First-principles data

[r²SCAN] BaPt2O6 (space group #162): unit cell volume = 138.0 Å³, number of atoms in the cell = 9
[GGA-PBE] Hg6STe5 (space group #8): unit cell volume (24 atoms) = 844.4 Å³
[optB88-vdW] SiSSe (space group P3m1): unit cell volume (Z = 1) = 60.91 Å³, volume per atom = 20.30 Å³
[r2SCAN+rVV10] Ag4NiTe4 (space group #11): unit cell volume = 1613 Å³, number of formula units Z = 8
[PET-OMat-S (machine-learned potential)] NiSi (space group Pmmn): unit cell volume (4 atoms) = 46.26 Å³, volume per atom = 11.56 Å³
[MACE-MPA-0 (machine-learned potential)] Os2Co3Ge (space group #164): unit cell volume (6 atoms) = 75.32 Å³
[r²SCAN] Ba3Au (space group #194): unit cell volume (8 atoms) = 440.2 Å³
[GGA-PBEsol] Y2SbO2 (space group #139): unit cell volume (10 atoms) = 190.6 Å³, volume per atom = 19.06 Å³
[r²SCAN] Mg6Pd2Pt (space group #164): unit cell volume = 157.5 Å³, number of atoms in the cell = 9, volume per atom = 17.50 Å³
[mBEEF] MgFeO2 (space group P4/mmm): unit cell volume = 38.35 Å³, number of atoms in the cell = 4
[MS-B86bl] Ta3Ir2NiZnAl2 (space group #38) (remark: doubtful: the cell isn't fully relaxed): unit cell volume (Z = 2) = 269.2 Å³, volume per atom = 14.95 Å³
[r²SCAN] Rh (space group #139): unit cell volume (2 atoms) = 28.11 Å³
[HSE06] Li2RhIn (space group F-43m): unit cell volume = 245.1 Å³, number of atoms in the cell = 16
[PET-OMat-S (machine-learned potential)] NaCl-type SrS: unit cell volume = 222.8 Å³, number of formula units Z = 4
[PET-OMat-S (machine-learned potential)] GdRu4Ga8 (space group I4/mmm): unit cell volume = 422.9 Å³, number of atoms in the cell = 26
[HSE06] Mg2HfZr3In2 (space group Fmmm): unit cell volume = 693.6 Å³, number of formula units Z = 4
[MACE-MPA-0 (machine-learned potential)] RuCuPt3Al2 (space group #107): unit cell volume (Z = 2) = 204.9 Å³, volume per atom = 14.64 Å³
[PET-OMat-S (machine-learned potential)] Y3Pt4As4 (space group #71): unit cell volume (22 atoms) = 440.1 Å³
[r²SCAN] TaAg2Al5 (space group Pmma): unit cell volume (16 atoms) = 257.9 Å³
[PET-MAD-S 1.6 (machine-learned potential)] V2SeS (space group Imm2): unit cell volume = 115.2 Å³, number of atoms in the cell = 8, volume per atom = 14.41 Å³
[r²SCAN] WRe2C (space group #187): unit cell volume (Z = 1) = 50.88 Å³, volume per atom = 12.72 Å³
[PET-OMat-S (machine-learned potential)] NiAs-type NbS: unit cell volume (Z = 2) = 62.78 Å³
[r²SCAN] FeCo5 (space group P-3m1): unit cell volume = 66.66 Å³, number of formula units Z = 1
[r2SCAN+D4] C4H9Sb7 (space group #11) (remark: doubtful: the cells may differ in a second way, such as a distortion that only some of them made, so their differences needn't come from the stated change): unit cell volume = 743.9 Å³, number of formula units Z = 2